Formula  Space group  Functional  Result
BeFe4B  P4/mcc  r²SCAN  net moment 9.69 μB/formula unit
Bi6CdTe4  R-3m  r2SCAN+rVV10  total spin moment per formula unit 0.00 μB
β-GaLiO2  -  HSE06  total magnetization per formula unit 0.00 μ_B
AgPt3O  P4/nmm  r²SCAN  magnetic moment 0.00 μB/formula unit
RuNpMgO6  P-31c  r²SCAN  magnetic moment per formula unit 5.00 μB
Pd2KGe  P63/mmc  r²SCAN  M_tot 0.00 μB per formula unit
W8CaBa7O32  I-4  B3LYP  magnetic moment per formula unit 0.00 μB
PbS  Immm  r²SCAN  net moment 0.00 μB/formula unit